{"formula": "orthorhombic RbCsI₃", "sg": "#65", "xc": "r2SCAN+rVV10", "total spin moment [μB/formula unit]": 0.00}
{"formula": "triclinic C₁₂H₁₂CuN₂O₇S", "sg": "#2", "xc": "r2SCAN+rVV10", "net magnetic moment [μB per formula unit]": 0.00}
{"formula": "cubic In₂₇P₂₆N", "sg": "#216", "xc": "r2SCAN+rVV10", "total magnetization [μB per formula unit]": 0.00}
{"formula": "tetragonal HgRbS", "sg": "#139", "xc": "r2SCAN", "net magnetic moment per f.u. [Bohr magnetons]": 0.00}
{"formula": "cubic double perovskite strontium aluminum niobate", "xc": "HSE06", "total magnetic moment [μB/formula unit]": 0.00}
{"formula": "epsilon-SnAg₃", "xc": "r2SCAN", "net magnetic moment [μB/formula unit]": 0.00}
{"formula": "LaRu5As3", "sg": "Cmcm", "xc": "r2SCAN", "net moment per formula unit [μB]": 0.00}
{"formula": "In2GeTe", "sg": "I-42d", "xc": "r2SCAN", "magnetic moment per formula unit [μB]": 0.00}
{"formula": "orthorhombic BiAsSe", "sg": "#62", "xc": "r2SCAN+rVV10", "total spin moment per formula unit [μB]": 0.00}
{"formula": "tetragonal MnLaLiO₄", "sg": "#129", "xc": "PBE+U", "remark": "another spin order may be lower", "net magnetic moment per f.u. [Bohr magnetons]": 3.00}
{"formula": "triclinic Zn₁₅Mg₃Ge₂F₄₀", "sg": "#2", "xc": "HSE06", "total spin moment [μB per formula unit]": 0.00}
{"formula": "orthorhombic AlGaBaSe₄", "sg": "#23", "xc": "HSEsol", "net magnetic moment per f.u. [Bohr magnetons]": 0.00}
{"formula": "cubic thallium tungstate", "sg": "#227", "xc": "r2SCANh", "total magnetic moment [μB/formula unit]": 0.00}
{"formula": "cubic FeRbCs₂O₃", "sg": "#198", "xc": "PBE+U", "magnetic moment [μB/formula unit]": 0.00}
{"formula": "PbOs2O6", "sg": "R-3m", "xc": "r2SCAN", "total magnetic moment [μB per formula unit]": 0.00}
{"formula": "MgNi2WO6", "sg": "R3", "xc": "r2SCAN+U", "magnetic moment [μB per formula unit]": 0.00}
{"formula": "orthorhombic BiCu₂Pd", "sg": "#59", "xc": "r2SCAN+rVV10", "magnetic moment [μB per formula unit]": 0.00}
{"formula": "orthorhombic MnCd₄Te₅", "sg": "#44", "xc": "HSEsol", "remark": "another spin order may be lower", "total spin moment per formula unit [μB]": 5.0}
{"formula": "PtCu5Al2", "sg": "P-4m2", "xc": "r2SCAN", "total magnetic moment [μB/formula unit]": 0.00}
{"formula": "rhombohedral Nb₂TiCaBa₄O₁₂", "sg": "#160", "xc": "r2SCAN", "total magnetization [μB per formula unit]": 0.00}
{"formula": "tetragonal CrLi₂SiO₄", "sg": "#112", "xc": "r2SCAN+U", "total magnetization [μB per formula unit]": 0.00}
{"formula": "Y2ScMg2Ga", "sg": "P4/mmm", "xc": "PBEsol", "net moment [μB/formula unit]": 0.00}
{"formula": "HoFe3Zn2", "sg": "P6/mmm", "xc": "PBEsol", "remark": "another spin order may be lower", "total magnetic moment per formula unit [μB]": 9.08}
{"formula": "monoclinic IrNiCa₂O₆", "sg": "#12", "xc": "r2SCAN", "net magnetic moment [μB per formula unit]": 0.00}
{"formula": "Ag2CuAsSe4", "sg": "I-4", "xc": "r2SCAN", "total magnetic moment [μB/formula unit]": 0.00}
{"formula": "rhombohedral ZnBa₂Li", "sg": "#160", "xc": "rev-vdW-DF2", "magnetic moment per formula unit [μB]": 0.00}
{"formula": "monoclinic Ga₃ScO₆", "sg": "#8", "xc": "r2SCAN", "net moment per formula unit [μB]": 0.00}
{"formula": "hexagonal Rh₃LuB₂", "sg": "#191", "xc": "r2SCAN", "magnetic moment [μB per formula unit]": 0.00}
{"formula": "monoclinic Sc₅Lu₆SiO₁₇N", "sg": "#8", "xc": "r2SCAN0", "total spin moment per formula unit [μB]": 0.00}
{"formula": "trigonal PbPdGe₇As", "sg": "#156", "xc": "r2SCAN+rVV10", "magnetic moment [μB per formula unit]": 0.00}
{"formula": "BeSeO4", "sg": "I-4", "xc": "r2SCAN", "magnetic moment [μB per formula unit]": 0.00}
{"formula": "rhombohedral Co₃TaLi₄O₈", "sg": "#166", "xc": "PBEsol", "remark": "doubtful; another spin order may be lower", "net magnetic moment per f.u. [Bohr magnetons]": 10.00}